Calculated properties

compound	symmetry	system	method	remark	result
InSbGeTe4	R3m	+2% biaxial strain in the (0001) plane	r²SCAN+rVV10	-	energy difference ΔE with respect to the unstrained lattice 6.058 meV per atom; mean in-plane stress (negative in compression) 1.545 GPa
Pb6S5Se	C2/m	-0.8% uniaxial strain along [100]	r2SCAN	-	energy difference ΔE with respect to the unstrained lattice 0.355 meV per atom; uniaxial stress (+ tensile, − compressive) -0.498 GPa
Cu5PtCo	R3m	+1.2% biaxial strain in the (0001) plane	SevenNet-l3i5 (machine-learned potential)	-	energy difference ΔE with respect to the unstrained lattice 3.583 meV per atom; mean in-plane stress (negative in compression) 3.724 GPa
Al4Ga3InN2P6	Cm	+2.4% shear strain between [100] and [010]	PBEsol	-	energy difference ΔE with respect to the unstrained lattice 1.153 meV per atom; shear stress 0.826 GPa
BiNa2KBr6	R3	+1.6% biaxial strain in the (0001) plane, other dimensions held	r2SCAN	-	energy difference ΔE with respect to the unstrained lattice 1.967 meV per atom; mean in-plane stress (negative in compression) 0.559 GPa
Sn3Nb2Ge	Fdd2	-1.2% uniaxial strain along [001]	PET-MAD-S 1.6 (machine-learned potential)	-	energy difference ΔE with respect to the unstrained lattice 0.135 meV per atom; uniaxial stress (+ tensile, − compressive) -0.278 GPa
Al4Cu5Pt	P3m1	-2.4% biaxial strain in the (0001) plane	SevenNet-l3i5 (machine-learned potential)	-	energy difference ΔE with respect to the unstrained lattice 12.81 meV per atom; mean in-plane stress (negative in compression) -6.676 GPa
GaMnGe	P4/nmm	+2.25% shear strain between [110] and [001]	PET-OMat-S (machine-learned potential)	-	energy difference ΔE with respect to the unstrained lattice 1.451 meV per atom; shear stress 1.353 GPa
InN	F-43m	-2.4% biaxial strain in the (001) plane	PET-OMAD-S+D3(BJ) (machine-learned potential)	-	energy difference ΔE with respect to the unstrained lattice 7.699 meV per atom; mean in-plane stress (negative in compression) -3.405 GPa
zinc-blende AlAs	F-43m	+1.5% biaxial strain in the (001) plane	r2SCAN	-	energy difference ΔE with respect to the unstrained lattice 3.728 meV per atom; mean in-plane stress (negative in compression) 1.718 GPa
Sr2ZnO3	Pnma	+2% biaxial strain in the (100) plane	rigid-ion Morse (force field)	-	energy difference ΔE with respect to the unstrained lattice 4.599 meV per atom; mean in-plane stress (negative in compression) 2.447 GPa
K2TaNbO6	Cm	+1% uniaxial strain along [001]	PET-OMAD-S (machine-learned potential)	doubtful	energy difference ΔE with respect to the unstrained lattice 0.577 meV per atom; uniaxial stress (+ tensile, − compressive) 1.192 GPa
ZnMg3O4	P-6m2	+1.5% biaxial strain in the (0001) plane	r2SCAN	-	energy difference ΔE with respect to the unstrained lattice 3.693 meV per atom; mean in-plane stress (negative in compression) 3.644 GPa
BaCuO2 (barium cuprate)	Cmmm	-0.8% uniaxial strain along [010]	PET-MAD-S 1.6 (machine-learned potential)	-	energy difference ΔE with respect to the unstrained lattice 0.652 meV per atom; uniaxial stress (+ tensile, − compressive) -1.730 GPa
B20 RuGe	P213	-3% uniaxial strain along [001], other dimensions held	PBEsol	-	energy difference ΔE with respect to the unstrained lattice 12.11 meV per atom; uniaxial stress (+ tensile, − compressive) -9.734 GPa
W4SeTe7	Cm	+1.6% uniaxial strain along [001], other dimensions held	rVV10	-	energy difference ΔE with respect to the unstrained lattice 2.530 meV per atom; uniaxial stress (+ tensile, − compressive) 1.916 GPa
C20H16Br2	P-1	-1.6% biaxial strain in the (001) plane	r²SCAN+D3(BJ)	-	energy difference ΔE with respect to the unstrained lattice 0.373 meV per atom; mean in-plane stress (negative in compression) -0.391 GPa
sphalerite-type cadmium telluride	-	+1% uniaxial strain along [001]	r2SCAN	-	energy difference ΔE with respect to the unstrained lattice 0.213 meV per atom; uniaxial stress (+ tensile, − compressive) 0.245 GPa
Al3As2Sb	I-4m2	+2.25% biaxial strain in the (110) plane, other dimensions held	PET-OMat-S+D3(BJ) (machine-learned potential)	-	energy difference ΔE with respect to the unstrained lattice 10.93 meV per atom; mean in-plane stress (negative in compression) 3.004 GPa
τ-MnAl	P4/mmm	+0.5% uniaxial strain along [100]	HISS	doubtful	energy difference ΔE with respect to the unstrained lattice 0.224 meV per atom; uniaxial stress (+ tensile, − compressive) 0.862 GPa
CrBaS2	P4/nmm	+1.5% biaxial strain in the (001) plane	PBEsol	-	energy difference ΔE with respect to the unstrained lattice 4.777 meV per atom; mean in-plane stress (negative in compression) 2.251 GPa
WV2O8	Cmm2	+1% biaxial strain in the (001) plane, other dimensions held	MACE-MPA-0 (machine-learned potential)	-	energy difference ΔE with respect to the unstrained lattice 3.594 meV per atom; mean in-plane stress (negative in compression) 4.210 GPa
Hf5TiRh8In2	P2/m	-2.4% biaxial strain in the (100) plane	PET-OMAD-S (machine-learned potential)	-	energy difference ΔE with respect to the unstrained lattice 14.12 meV per atom; mean in-plane stress (negative in compression) -5.069 GPa
AlTa8	I4/mmm	+0.5% biaxial strain in the (001) plane	EAM (force field)	-	energy difference ΔE with respect to the unstrained lattice 0.556 meV per atom; mean in-plane stress (negative in compression) 0.984 GPa